Calculations on a (321)-oriented surface of Sc5Hf3Ni8 [Pm-3m] (spin-unpolarized) with PBEsol yield a specific surface energy of 1.7 J m⁻².